1. Cu2Te (Cmcm, no. 63): LDA (remark: doubtful: it includes the strain energy of another functional's geometry) total energy with respect to the C2/m structure 81.05 meV atom⁻¹